DFT results

compound  symmetry  method  result  experimental value
BaFeH₂P₃O₁₁  P1, No. 1  r2SCAN+U  energy above hull 0.0 meV/atom; density 3.63 g/cm³  -
Ni2Mn3W(PO4)6  P1  r2SCAN+U  energy above hull 73 meV/atom; density 3.91 g/cm³  -
lanthanum diphosphide  Cc, No. 9  r²SCAN  energy above hull 0.0 meV/atom; cohesive energy 4.84 eV/atom; density 4.78 g/cm³  density 4.86 g/cm³ (high-temperature LaAs2 type, single crystal)
ZnSb₂  P2₁/c, No. 14  r2SCAN+rVV10  energy above hull 0.0 meV/atom; cohesive energy 2.48 eV/atom; density 5.61 g/cm³; formation energy with spin-orbit coupling -0.055 eV/atom  -
Cs2KTaTe4  I-42m  r2SCAN+rVV10  energy above hull 46 meV/atom; cohesive energy 3.57 eV/atom; density 4.74 g/cm³; formation energy with spin-orbit coupling -0.962 eV/atom  -
C₁₃H₁₀Br₂FNO  P1̄, No. 2  r2SCAN+rVV10  energy above hull 250 meV/atom; cohesive energy 4.99 eV/atom; density 1.90 g/cm³  -
Gd₃FeAlS₇  P6₃, No. 173  r²SCAN  energy above hull 8 meV/atom; cohesive energy 5.25 eV/atom; density 5.16 g/cm³  -
Np₂O₂Cl₄F  C2/m, No. 12  r2SCAN+U  energy above hull 0.0 meV/atom; density 5.24 g/cm³  -
Zn₂SeS  P3m1, No. 156  r²SCAN  energy above hull 16 meV/atom; cohesive energy 3.01 eV/atom; density 4.75 g/cm³  -
Ba(NH2)2  I41/amd  r²SCAN  energy above hull 16 meV/atom; cohesive energy 3.59 eV/atom; density 2.78 g/cm³  Ba(NH2)2 (Cc): density 3.38 g/cm³ (pycnometry)
NaTlSrI₄  Imma, No. 74  r2SCAN+rVV10  energy above hull 53 meV/atom; cohesive energy 3.02 eV/atom; density 4.70 g/cm³; formation energy with spin-orbit coupling -1.377 eV/atom  -
BaHf(AsO₄)₂  C2/m, No. 12  r²SCAN  energy above hull 0.0 meV/atom; cohesive energy 5.49 eV/atom; density 5.17 g/cm³; formation energy with spin-orbit coupling -2.413 eV/atom  -
C₁₁H₇Co₂N₃O₇  P1̄, No. 2  r2SCAN+rVV10  energy above hull 179 meV/atom; cohesive energy 5.36 eV/atom; density 2.31 g/cm³  -
C₁₉H₁₄FN₃O₃  P1̄, No. 2  r2SCAN+rVV10  energy above hull 359 meV/atom; cohesive energy 5.16 eV/atom; density 1.51 g/cm³  -
InIrSe3  R-3  r²SCAN  energy above hull 56 meV/atom; cohesive energy 3.90 eV/atom; density 8.06 g/cm³; formation energy with spin-orbit coupling -0.477 eV/atom  -
CsBa₂Ti₂F₁₁  I4̄m2, No. 119  r2SCAN+U  energy above hull 13 meV/atom; density 4.14 g/cm³  -
SrYbSi₄N₇  P6₃mc, No. 186  r²SCAN  energy above hull 0.0 meV/atom; cohesive energy 5.72 eV/atom; density 5.18 g/cm³; formation energy with spin-orbit coupling -1.421 eV/atom  -
ZnSnVF₆  P3̄1c, No. 163  r2SCAN+U  energy above hull 77 meV/atom; density 4.49 g/cm³; formation energy with spin-orbit coupling -2.609 eV/atom  -
CaCuScS₃  Pnma, No. 62  r²SCAN  energy above hull 0.0 meV/atom; cohesive energy 4.96 eV/atom; density 3.57 g/cm³  -
C6H18Cl4N2Pt  P21/c  r2SCAN+rVV10  energy above hull 79 meV/atom; cohesive energy 3.89 eV/atom; density 2.43 g/cm³; formation energy with spin-orbit coupling -0.370 eV/atom  -
CuWO4  P-1  r2SCAN+U  energy above hull 45 meV/atom; density 6.04 g/cm³  CuWO4 (distorted wolframite, P-1): density 7.79 g/cm³ (single crystal, X-ray density, X-ray diffraction)
K3Ac2BiSe6  C2/m  r2SCAN+rVV10  energy above hull 6 meV/atom; cohesive energy 4.13 eV/atom; density 5.32 g/cm³; formation energy with spin-orbit coupling -1.673 eV/atom  -
(NH4)2NbOF5  C2/c  r2SCAN+rVV10  energy above hull 0.0 meV/atom; cohesive energy 4.18 eV/atom; density 2.68 g/cm³  -
BiPtF₇  P2₁/c, No. 14  r²SCAN  energy above hull 0.0 meV/atom; cohesive energy 3.59 eV/atom; density 6.69 g/cm³; formation energy with spin-orbit coupling -1.974 eV/atom  -